Computed values

At the HSE level, LaTbS₃ (No. 62) (remark: 4f levels left out) shows a calculated smallest valence-to-conduction band separation at the same k-point of 1.61 eV.
According to HSE, KNaCa₂Cl₆ (No. 146) has a calculated smallest valence-to-conduction band separation at the same k-point of 6.88 eV and a calculated band gap including spin-orbit coupling of 6.85 eV.